{"compound": "GaLuO3", "space_group": "P63cm", "method": "DFT (r2SCAN)", "remark": "no self-trapped carrier was found", "electron self-trapping energy [eV]": 0.00}
{"compound": "Ta2Zn2LiF15", "space_group": "R-3c", "method": "DFT (r2SCAN)", "electron self-trapping energy [eV]": 1.51, "depth of the self-trapped electron's level [eV]": 3.04}
{"compound": "BiBO3", "space_group": "P21/c", "method": "DFT (r2SCAN)", "electron self-trapping energy [eV]": 0.74, "depth of the self-trapped electron's level [eV]": 2.31, "depth of the level of an electron self-trapped on Bi [eV]": 2.31}